Simulation summary

According to r2SCAN, Li$_2$CdGeO$_4$ (Pmn2$_1$, no. 31) has an isotope-pure κ$_{ph}$ at T = 300 K, averaged over directions (BTE, r2SCAN) of 7.23 W/m·K and a Γ$_{4ph}$/Γ$_{total}$ of heat-carrying phonons at 300 K (r2SCAN, BTE) of 6 %.
According to r2SCAN, CaBeAsF (P4/nmm, no. 129) has an isotope-pure κ$_{ph}$ at T = 300 K, averaged over directions (BTE, r2SCAN) of 9.95 W/m·K and a Γ$_{4ph}$/Γ$_{total}$ of heat-carrying phonons at 300 K (r2SCAN, BTE) of 8 %.
At the r2SCAN level, the strontium tantalum fluoride SrTaF$_7$ (P2$_1$/m, no. 11) shows an isotope-pure κ$_{ph}$ at T = 300 K, averaged over directions (BTE, r2SCAN) of 1.13 W/m·K and a Γ$_{4ph}$/Γ$_{total}$ of heat-carrying phonons at 300 K (r2SCAN, BTE) of 21 %.